{"formula": "Ba3Ir2NbO9", "sg": "P63/mmc", "xc": "HSE06 hybrid DFT", "max. abs. magnetic moment per Ir atom (within atomic spheres) [μB]": 0.30}
{"formula": "monoclinic Sr2Co(CO3)F5", "sg": "P2_1/c", "xc": "r²SCAN+U", "nearest-neighbour bond length d(C–O) [Å]": 1.28, "nearest-neighbour bond length d(Co–F) [Å]": 1.83, "nearest-neighbour bond length d(Sr–F) [Å]": 2.43}